DFT results

r2SCAN+rVV10 run on Y5ZnBi2 (space group Pnma, No. 62) finished: total magnetization per formula unit = 1.00 μ_B
TM run on Sc2MnAg (space group P4/mmm, No. 123) finished: total magnetic moment = 1.06 μB/formula unit
r2SCAN+rVV10 run on RuCu4Ag4 (space group I4/mmm, No. 139) (remark: another spin order may be lower) finished: magnetic moment per formula unit = 1.54 μB
optB88-vdW run on CrPt6Bi (space group P4/mmm) (remark: another spin order may be lower) finished: total spin moment = 3.56 μB per formula unit
r2SCAN meta-GGA run on Ag2RhV2S6 (space group P-1, No. 2) finished: net moment per formula unit = 0.00 μB
r2SCAN meta-GGA run on CdCo4O5 (space group I-4m2) (remark: another spin order may be lower) finished: net magnetic moment = 12.01 μB per formula unit
r2SCAN meta-GGA run on Mg4Zn11BeS16 (space group I-42m, No. 121) finished: total spin moment = 0.00 μB/formula unit
DFT (PBE) run on LuMn4P12 (space group Im-3, No. 204) (remark: another spin order may be lower) finished: net moment = 4.79 μB/formula unit
r2SCAN+U+rVV10 run on WCl3 (space group R-3, No. 148) finished: total spin moment = 0.00 μB/formula unit
r2SCAN+rVV10 run on K6H4O (space group R-3c, No. 167) finished: total magnetic moment = 0.00 μB per formula unit
r2SCAN meta-GGA run on Nb3Re2RuGe3 (space group Ima2, No. 46) finished: net magnetic moment = 0.00 μB/formula unit
r2SCAN meta-GGA run on RbCoS2 (space group R-3m, No. 166) finished: total magnetic moment = 0.00 μB per formula unit
r2SCAN meta-GGA run on NiRh3Ir (space group P-1, No. 2) finished: net moment per formula unit = 1.5 μB
optPBE-vdW run on Pt4Ni (space group C2/m) (remark: other calculations of this phase find no net moment) finished: total magnetic moment = 1.52 μB/formula unit
r2SCAN meta-GGA run on ScGaO3 (space group R3c, No. 161) finished: total spin moment per formula unit = 0.00 μB
r2SCAN meta-GGA run on LuMnCo (space group Imma, No. 74) finished: total spin moment per formula unit = 3.94 μB
DFT (PBE) run on Hg2SO4 (space group P2/c, No. 13) finished: net magnetic moment = 0.00 μB per formula unit
DFT-LDA run on NbMoTi2O8 (space group C222, No. 21) (remark: another spin order may be lower) finished: total spin moment = 2.54 μB per formula unit
r2SCAN+D3 run on FeSO4 (space group Pnma, No. 62) (remark: D3 may have made this false; in its own antiferromagnetic order) finished: magnetic moment = 0.00 μB/formula unit
r2SCAN meta-GGA run on Na2C2 (space group P21/c) finished: total magnetic moment per formula unit = 0.00 μB
r2SCAN meta-GGA run on ZrMoP (space group P-62m) finished: magnetic moment = 0.00 μB/formula unit
r2SCAN+rVV10 run on Pd5Au (space group Cmmm) (remark: the magnetic order is undecided) finished: net magnetic moment = 1.23 μB per formula unit
PBEsol+U run on CaLaGdCu6 (space group P6/mmm, No. 191) (remark: another spin order may be lower) finished: net magnetic moment = 7.55 μB/formula unit
r2SCAN meta-GGA run on Sc5Sn3 (space group P63/mcm, No. 193) finished: total spin moment per formula unit = 0.00 μB